{"compound": "Cu₂Ra₂S₅U", "space_group": "C2/m", "method": "DFT (r2SCAN)", "mean electron mass [m_e]": 8.30}
{"compound": "Ag3Te2Se4", "space_group": "C2/m", "method": "r²SCAN+rVV10", "permittivity at 633 nm (ε1)": 3.7, "permittivity at 633 nm (ε2)": 12}
{"compound": "AlN(101̄0) on a SrO₂(001) substrate", "method": "r²SCAN+rVV10", "work of separation [J/m²]": 1.20, "shortest distance across [Å]": 1.93, "interface dipole [eV]": 1.89}
{"compound": "Cu(001) on top of BaSO₄(001) (baryte type)", "method": "r²SCAN+rVV10 with HSE06 band edges", "electron barrier [eV]": 3.82}
{"compound": "orthorhombic metaboric acid (B₃H₃O₆)", "method": "r²SCAN+rVV10", "remark": "has imaginary modes; without LO-TO splitting", "top optical phonon [cm-1]": 3494}
{"compound": "ScGe", "space_group": "Cmcm", "system": "dilute Cu solute", "method": "DFT (r2SCAN)", "remark": "it replaces Ge; with a chemical potential of -0.61 eV for the replaced atom", "heat of solution from its element [eV]": 0.55}
{"compound": "BiGa₂S₄", "space_group": "P4/nnc", "method": "DFT (r2SCAN)", "rms displacement at 298 K (Bi, c) [Å]": 0.104, "rms displacement at 298 K (Bi, perpendicular to c) [Å]": 0.116, "rms displacement at 298 K (Ga, c) [Å]": 0.086, "rms displacement at 298 K (Ga, perpendicular to c) [Å]": 0.121, "rms displacement at 298 K (S, c) [Å]": 0.104, "rms displacement at 298 K (S, perpendicular to c) [Å]": 0.115}
{"compound": "double perovskite Ca₂CrMoO₆", "method": "r²SCAN+U", "Curie Weiss temperature [K]": -100}
{"compound": "PdRb₂S₁₂Si₅(100) surface", "space_group": "P4/n", "method": "DFT (r2SCAN)", "surface energy [J/m2]": 0.1}
{"compound": "CaNi2H6", "space_group": "P6/mmm", "method": "DFT (r2SCAN)", "nearest neighbours (Ni–H) [Å]": 1.61, "nearest neighbours (Ca–H) [Å]": 2.48}
{"compound": "MgGeO3", "space_group": "Pbca", "system": "Ge on Mg's site, site 8c at 0.15 0.12 0.16", "method": "r²SCAN with HSE06 band edges", "remark": "further charges may be stable", "zero phonon line (hole capture at charge 0) [eV]": 3.43, "relaxation energy (hole capture at charge 0) [eV]": 1.23, "mean phonon energy (hole capture at charge 0) [meV]": 66, "lower bound on the Huang Rhys factor (hole capture at charge 0)": 18.7, "classical barrier to nonradiative capture (hole capture at charge 0) [eV]": 0.98, "emission peak if radiative (hole capture at charge 0) [eV]": 2.20}
{"compound": "Ni₂SiY", "space_group": "P6₃/mmc", "method": "DFT (r2SCAN)", "field gradient Vzz (Si) [×10²¹ V/m²]": 4.20, "field gradient's asymmetry (Si)": 0.00}
{"compound": "TaGe₂(0001) on a hexagonal CuI(0001)A substrate", "method": "r²SCAN+rVV10", "shortest distance across [Å]": 2.39, "interface dipole [eV]": -0.330}
{"compound": "calcite-type BGaO₃", "space_group": "R3̄c", "method": "DFT (r2SCAN)", "gap slope with pressure [meV/GPa]": 63.0, "calculated gap slope with log volume [eV]": -13.2, "calculated least direct gap slope with log volume [eV]": -13.2, "hydrostatic bulk modulus [GPa]": 209}
{"compound": "C14 HfFe2", "space_group": "P63/mmc", "system": "(10-11) surface, ending in half a plane of Fe over 2 Fe", "method": "DFT (r2SCAN)", "surface energy [J/m2]": 2.7}
{"compound": "AlInS₆Si₂", "space_group": "Cm", "method": "PET-MAD-S 1.6+D3(BJ) (machine-learned potential)", "bulk modulus [GPa]": 36}
{"compound": "amorphous C₀.₉₄H₀.₀₆ (3.468 g/cm3)", "method": "r²SCAN+rVV10", "remark": "a learned potential made the glass; the glass is under strong stress", "harmonic heat capacity (500 K) [J/(g K)]": 1.15, "harmonic heat capacity (600 K) [J/(g K)]": 1.36}
{"compound": "Ca₂HfN₄Sn", "space_group": "P2/m", "method": "DFT (r2SCAN)", "elastic constant (C44) [GPa]": 109, "elastic constant (C55) [GPa]": 107, "elastic constant (C66) [GPa]": 115, "elastic constant (C15) [GPa]": 15.0, "elastic constant (C25) [GPa]": -7.5, "elastic constant (C35) [GPa]": 5.0}
{"compound": "Br₁₀CoPr₆", "space_group": "P1̄", "method": "r²SCAN+rVV10", "distance to the next valence band of its spin [eV]": 0.06}
{"compound": "cubic Sc2O3", "space_group": "Ia-3", "system": "N on O's site next to Zr on Sc's site", "method": "DFT (r2SCAN)", "binding energy (positive if they attract) (N_O(+2) + Zr_Sc(+1) → N_O–Zr_Sc(+3)) [eV]": -0.65, "binding energy (positive if they attract) (N_O(+1) + Zr_Sc(+1) → N_O–Zr_Sc(+2)) [eV]": -0.21, "binding energy (positive if they attract) (N_O(0) + Zr_Sc(+1) → N_O–Zr_Sc(+1)) [eV]": 0.09, "binding energy (positive if they attract) (N_O(-1) + Zr_Sc(+1) → N_O–Zr_Sc(0)) [eV]": 0.60, "binding energy (positive if they attract) (N_O(-1) + Zr_Sc(-1) → N_O–Zr_Sc(-2)) [eV]": 0.09}
{"compound": "BiCuO2", "space_group": "R-3m", "method": "DFT (r2SCAN)", "distance to the next valence band [eV]": 0.44}
{"compound": "Fe₅Hf", "space_group": "F4̄3m", "system": "uniaxial ε_[110] = +3.6%, ε_⊥ = 0", "method": "DFT (r2SCAN)", "net moment [μB/atom]": 2.0}
{"compound": "Cr₄Ga₃Mn₂N₃", "space_group": "C2/c", "method": "DFT (r2SCAN)", "field gradient Vzz (Mn) [×10²¹ V/m²]": -1.03, "field gradient's asymmetry (Mn)": 0.44, "quadrupole coupling size (Mn) [MHz]": 8.20, "highest NQR line (Mn) [MHz]": 2.38}
{"compound": "Ruddlesden–Popper NaO₄PrTi", "system": "holes", "method": "r²SCAN+SOC", "Seebeck coefficient at 900 K (doping 1e+18 per cm³) [μV/K]": 875, "Seebeck coefficient at 900 K (doping 1e+19 per cm³) [μV/K]": 677, "Seebeck coefficient at 900 K (doping 1e+20 per cm³) [μV/K]": 478, "Seebeck coefficient at 900 K (doping 1e+21 per cm³) [μV/K]": 281}
{"compound": "CsCuO₈Tc₂", "space_group": "P3̄", "method": "DFT (r2SCAN)", "hole mass (in the ab plane) [m_e]": 3.9}
{"compound": "Fm-3m LaMg3(100) on P21/c La2Si2O7(011)", "method": "r²SCAN+rVV10", "shortest distance across [Å]": 2.01, "interface dipole [eV]": 2.59}
{"compound": "Ag₂GeS₂Te", "space_group": "Imm2", "system": "Sb_Ge defect, Δμ at the growth limit of lowest defect ΔH_f", "method": "r²SCAN+rVV10 with HSE06 band edges", "formation energy with Fermi level at valence band top (charge +1) [eV]": 0.44, "formation energy with Fermi level at valence band top (charge 0) [eV]": 1.00, "formation energy with Fermi level at valence band top (charge -1) [eV]": 1.82}
{"compound": "N₂PtTh₂", "space_group": "P3̄m1", "method": "DFT (r2SCAN)", "volume [Å³/atom]": 20}
{"compound": "AlFe₂Ni₅", "space_group": "I4/mmm", "method": "DFT (r2SCAN)", "volume [Å³/atom]": 11}
{"compound": "Bi₂Mo₃O₁₂", "space_group": "P2₁/c", "system": "T/K = 300", "method": "DFT (r2SCAN)", "lattice thermal conductivity [W/(m K)]": 0.79, "isotopically pure lattice thermal conductivity [W/(m K)]": 0.79, "lattice thermal conductivity in 100 nm grains [W/(m K)]": 0.76, "lattice thermal diffusivity [mm²/s]": 0.35, "isochoric heat capacity [MJ/(m³ K)]": 2.22, "heat capacity weighted anharmonic linewidth percent of frequency": 5.8}
{"compound": "Ag₃Cu₁₂NaO₈(0001) surface", "space_group": "R3̄m", "method": "r²SCAN+U", "surface energy [J/m2]": 0.5}
{"compound": "IrRu₂", "space_group": "Cm", "method": "DFT (r2SCAN)", "absorption of a small sphere in water (400 to 700 nm) [μm²/μm³]": 5.8, "absorption of a small sphere in water (700 to 1350 nm) [μm²/μm³]": 3.0}